First-principles data

When Ba2BiCoO5 in Cmc21 is calculated with r2SCAN+U, the volume of the conventional unit cell (Z = 4) is 625.7 Å³ and the volume per atom is 17.38 Å³. When CrIr5 in P-62m is calculated with DFT (PBEsol), the cell volume (6 atoms) is 81.64 Å³. We ran PET-MAD-S 1.6 (machine-learned potential) on In4Sb3P in Cm and found that its unit-cell volume is 519.5 Å³, its number of formula units Z is 2 and its volume per atom is 32.47 Å³. We ran r2SCAN+rVV10 on orthorhombic AgMgGaSe3 in C2221 and found that its unit cell volume is 598.6 Å³ and its number of atoms in the cell is 24. When tetragonal TaRhCu2 in P4/mmm is calculated with SevenNet-0 (machine-learned potential), the volume of the unit cell is 56.11 Å³, the number of formula units Z is 1 and the volume per atom is 14.03 Å³. We ran DFT (r2SCAN) on MgPbMn2Te4 in R3m (remark: not the ground state) and found that its conventional cell volume (hexagonal axes) is 860.9 Å³ and its number of atoms in the cell is 24. We ran DFT (r2SCAN) on monoclinic CuBi2CrO6 in C2/m and found that its unit-cell volume is 243.6 Å³ and its number of formula units Z is 2. We ran DFT (PBE) on rock-salt titanium mononitride in Fm-3m and found that its volume of the conventional unit cell (Z = 4) is 76.62 Å³. When tetragonal Ca2C3 in I4/mmm is calculated with DFT (r2SCAN), the volume of the unit cell (Z = 2) is 148.8 Å³. We ran HSE06+D3 on trigonal bismuth oxide fluoride in P3m1 (remark: doubtful: it relaxed to a cell whose proportions differ from the given one's by over 8%) and found that its conventional cell volume (Z = 1) is 52.88 Å³. When CsSnSb in R3m is calculated with vdW-DF2, the cell volume V (hexagonal axes, Z = 3) is 419.5 Å³. When orthorhombic barium monogermanide in Cmcm is calculated with r2SCAN+rVV10, the cell volume V (8 atoms) is 259.4 Å³ and the volume per atom is 32.42 Å³. When SiP in P63/mmc is calculated with r2SCAN+rVV10, the unit cell volume is 329.9 Å³ and the number of atoms in the cell is 16. We ran MACE-MPA-0 (machine-learned potential) on orthorhombic barium titanium sulfide in Amm2 and found that its unit cell volume is 229.2 Å³, its number of atoms in the cell is 10 and its volume per atom is 22.92 Å³. When wurtzite AlAs in P63mc is calculated with MS2, the cell volume V (4 atoms) is 91.90 Å³. When AlB2P3 in Imm2 is calculated with DFT (PBEsol), the volume of the conventional unit cell (Z = 2) is 169.6 Å³. When NbGa3B2 in P2/c is calculated with DFT (r2SCAN), the cell volume V (Z = 12) is 1056 Å³ and the volume per atom is 14.66 Å³. We ran DFT (PBE) on trigonal tellurium and found that its unit cell volume is 105.0 Å³, its number of atoms in the cell is 3 and its volume per atom is 35.00 Å³. We ran r2SCAN+rVV10 on monoclinic TaS2Cl2 in C2/m and found that its unit cell volume is 429.8 Å³, its number of atoms in the cell is 20 and its volume per atom is 21.49 Å³. We ran DFT (r2SCAN) on Sc2PtAg in P4/mmm and found that its unit cell volume is 75.12 Å³ and its number of atoms in the cell is 4. When rhombohedral silver indium diselenide in R-3m is calculated with DFT (r2SCAN), the conventional cell volume (hexagonal axes) is 270.7 Å³ and the number of formula units Z is 3. We ran PET-OMat-S+D3(BJ) (machine-learned potential) on zinc-blende GaN in F-43m and found that its unit cell volume is 92.11 Å³ and its number of formula units Z is 4. We ran DFT (r2SCAN) on monoclinic Li2HoYTe4 in P2/m and found that its cell volume is 460.0 Å³ and its number of formula units Z is 2. When trigonal Ga2ScN3 in P3m1 is calculated with DFT (PBEsol), the unit cell volume is 73.91 Å³ and the number of atoms in the cell is 6. When hexagonal titanium ditelluride in P63/mmc is calculated with DFT (LDA), the cell volume is 147.2 Å³ and the number of atoms in the cell is 6. When trigonal V2PtS2Se4 in P3m1 is calculated with r2SCAN+rVV10, the unit cell volume (9 atoms) is 180.3 Å³ and the volume per atom is 20.04 Å³. When trigonal HfTa2N3 in P-3m1 is calculated with PET-MAD-S 1.6 (machine-learned potential), the cell volume V (6 atoms) is 65.94 Å³. We ran r2SCAN+D3(BJ) on monoclinic MgNbVO2F8 in Cm and found that its volume of the unit cell is 382.8 Å³ and its number of formula units Z is 2. We ran SevenNet-l3i5 (machine-learned potential) on monoclinic Al2B2As3Sb in Cm and found that its cell volume V (16 atoms) is 311.9 Å³. We ran OFR2 on hexagonal CaY3 in P-6m2 and found that its unit cell volume is 136.1 Å³ and its number of formula units Z is 1. We ran PET-OMat-S (machine-learned potential) on cubic TiCo2Be in Fm-3m and found that its unit-cell volume is 174.1 Å³, its number of atoms in the cell is 16 and its volume per atom is 10.88 Å³. When orthorhombic Ho3Te2 in Pnma is calculated with DFT (r2SCAN), the conventional cell volume (20 atoms) is 556.6 Å³.